{"formula": "tetragonal U-Co-Sn compound U2Co2Sn", "sg": "P4/mbm, #127", "xc": "PBEsol", "volume of the conventional unit cell [Å³]": 174.1, "number of formula units Z": 2}
{"formula": "orthorhombic ordered SnHf0.5Ti0.5O3", "sg": "Amm2, #38", "xc": "LAK", "unit-cell volume [Å³]": 277.7, "number of atoms in the cell": 20, "volume per atom [Å³]": 13.89}
{"formula": "monoclinic Bi3SbS2Te3Se", "sg": "Cm, #8", "xc": "optB88-vdW", "unit cell volume [Å³]": 638.2, "number of formula units Z": 2}
{"formula": "RaO2", "sg": "C2/m", "xc": "AM05", "volume of the conventional unit cell [Å³]": 106.2, "number of formula units Z": 2, "volume per atom [Å³]": 17.71}
{"formula": "Cu3Ni", "sg": "Pm-3m", "xc": "MACE-MPA-0 (machine-learned potential)", "unit cell volume [Å³]": 46.87, "number of formula units Z": 1, "volume per atom [Å³]": 11.72}
{"formula": "hexagonal Cu4SrCS", "sg": "P-6m2, #187", "xc": "PET-MAD-S 1.6 (machine-learned potential)", "conventional cell volume [Å³]": 119.0, "number of formula units Z": 1}
{"formula": "monoclinic TlCuTiTe3 (thallium copper titanium telluride)", "sg": "P2_1/m, #11", "xc": "r²SCAN+rVV10", "volume of the conventional unit cell (12 atoms) [Å³]": 324.1}
{"formula": "hexagonal Hf-Ta-Fe compound HfTaFe4", "sg": "P6_3mc, #186", "xc": "r2SCAN", "cell volume V (Z = 2) [Å³]": 168.0, "volume per atom [Å³]": 14.00}